crystal, symmetry, functional, result
SrSi₂, Pnma, PBEsol, volume of the unit cell (24 atoms) 590.8 Å³
Pb5ZnSe3Te3, P3m1, r2SCAN, cell volume 370.7 Å³; number of formula units Z 1
La2RuRh3Si4, P-4m2, r2SCAN, cell volume V (10 atoms) 176.8 Å³
Ge2Si, Cmcm, PBEsol, volume of the unit cell 539.1 Å³; number of atoms in the cell 24
PbLuCuSe₃, Cmcm, r2SCAN, cell volume V (24 atoms) 565.2 Å³
Zr₃Ti₃CoSeS, P-6, SG4, volume of the unit cell (Z = 1) 146.0 Å³
LaSeH, P-6m2, MACE-MPA-0+D3(BJ) (machine-learned potential), volume of the unit cell (3 atoms) 57.30 Å³
ordered K₀.₅Na₀.₅AgSe, P-3m1, HSE06, unit cell volume (6 atoms) 150.7 Å³